crystal & symmetry & theory & remark & conduction-band effective mass [m_0] \\
\hline
AgScP$_{2}$Se$_{6}$ & P-31c & r²SCAN+rVV10 & - & 2.80 \\
BaNi(PO$_{4}$)$_{2}$ & C2/m & r²SCAN+U & - & 2.40 \\
BiScF$_{6}$ & R-3 & PBEsol & doubtful & 1.02 \\
Ag$_{5}$Fe$_{2}$F$_{12}$ & C2/m & r²SCAN+U & - & 7.30 \\